DFT results

HSE06 predicts that the (100) surface plane of RbNaO (#129) (terminated by a half-occupied layer of RbNaO, with RbNaO beneath, from the bulk band edges) has a CBM depth below vacuum of -0.88 eV.

r²SCAN predicts that BaAu2GeS4 (#20) has a formation enthalpy of -0.89 eV atom⁻¹.

r²SCAN predicts that Ga3Al2P3S3 (Pmm2) has a m_h* (∥ a) of 0.46 m_e, a m*_h,∥c of 10 m_e and a hole effective mass along b of 28 m_e.

HSE06 with spin–orbit coupling gives hole carriers in Ag2Ga2SeS3 (#5) a maximum power factor divided by relaxation time at 300 K with a Seebeck coefficient magnitude of at least 100 μV/K of 12 ×10¹⁰ W/(m K² s).

r²SCAN gives Y6RhSn2 (#189) an elastic constant C11 of 89.1 GPa, an elastic constant C12 of 46.3 GPa, an elastic constant C13 of 58.3 GPa, an elastic constant C33 of 70.3 GPa and an elastic constant C44 of 41.1 GPa.

PBEsol gives LuFeCuGe2 (I-4m2) a calculated band-gap energy of 0.00 eV.

r2SCAN+rVV10 with HSE06 band edges gives a missing Ag atom in AgMg2InSe4 (#121) (remark: further charges may be stable) a no-phonon line energy for electron trapping by the defect in charge state 0 of 1.79 eV, a reorganisation energy λ for electron capture by a centre of charge 0 of 0.48 eV, a ⟨ħω⟩ (e⁻ capture, initial q = 0) of 21 meV, a S (Huang–Rhys, lower bound) for e⁻ capture at q = 0 of 23.1, a classical ΔE_b for nonradiative electron capture at charge 0 of 0.89 eV and a PL peak position for radiative electron capture by the 0 charge state of 1.31 eV.

r²SCAN predicts that Nb6MnSn (#200) has an electric field gradient V_zz at Nb of 9.81 ×10²¹ V/m², a Nb quadrupolar asymmetry parameter η_Q of 0.78, an unsigned quadrupole coupling constant (QCC) of Nb of 75.9 MHz, a highest Nb NQR frequency of 12.0 MHz, an electric field gradient V_zz at Mn of 0.00 ×10²¹ V/m² and an electric field gradient V_zz at Sn of 0.00 ×10²¹ V/m².